When CsSbS2 [P21/c] is calculated with optB88-vdW, the unit-cell volume is 523.0 Å³ and the number of formula units Z is 4.